{"compound": "half-Heusler NbCoSn", "system": "conduction electrons", "method": "r²SCAN with spin–orbit coupling", "remark": "The undoped crystal's own electrons and holes change the coefficient by 10 μV/K or more up to 10¹⁹ per cm³ at 900 K, and the second set's often at heavier doping and lower temperature too. Those values hang on the gap, and on giving electrons and holes the same relaxation time. HSE06 gives these bands a gap of 1.41 eV", "thermoelectric power (TEP) at 300 K with doping of 1e+18 per cubic centimetre [uV/K]": -635, "thermoelectric power (TEP) at 300 K with doping of 1e+19 per cubic centimetre [uV/K]": -437, "thermoelectric power (TEP) at 300 K with doping of 1e+20 per cubic centimetre [uV/K]": -246, "thermoelectric power (TEP) at 300 K with doping of 1e+21 per cubic centimetre [uV/K]": -100}
{"compound": "AgCdInS3", "space_group": "Cm, #8", "system": "conduction electrons", "method": "HSE06 with spin–orbit coupling", "thermoelectric power (TEP) at 300 K with doping of 1e+18 per cubic centimetre [uV/K]": -264, "thermoelectric power (TEP) at 300 K with doping of 1e+19 per cubic centimetre [uV/K]": -101, "thermoelectric power (TEP) at 300 K with doping of 1e+20 per cubic centimetre [uV/K]": -28}
{"compound": "stannite-type Cu2HgGeS4", "system": "hole carriers", "method": "HSE06 with spin–orbit coupling", "thermoelectric power (TEP) at 300 K with doping of 1e+18 per cubic centimetre [uV/K]": 511, "thermoelectric power (TEP) at 300 K with doping of 1e+19 per cubic centimetre [uV/K]": 323, "thermoelectric power (TEP) at 300 K with doping of 1e+20 per cubic centimetre [uV/K]": 176, "thermoelectric power (TEP) at 300 K with doping of 1e+21 per cubic centimetre [uV/K]": 63}
{"compound": "Ag2Hf(BO3)2", "space_group": "C2/m", "system": "electrons", "method": "HSE06 with spin–orbit coupling", "thermoelectric power (TEP) at 300 K with doping of 1e+18 per cubic centimetre [uV/K]": -388, "thermoelectric power (TEP) at 300 K with doping of 1e+19 per cubic centimetre [uV/K]": -198, "thermoelectric power (TEP) at 300 K with doping of 1e+20 per cubic centimetre [uV/K]": -61}